First-principles data

Task: estimate the GGA-PBEsol result for L12 ZrRh₃ (Pm3̄m, No. 221).
Answer: formation energy -0.71 eV per atom

Task: estimate the r²SCAN result for Cm₂SnS₅ (Pbam, No. 55).
Answer: formation energy -1.61 eV per atom

Task: estimate the r²SCAN result for NbNi₂B₂ (C2/m, No. 12).
Answer: formation energy -0.43 eV per atom

Q: What does HSE give for Sr3Ca3Sn10 (C2)?
A: The formation energy is -0.52 eV per atom.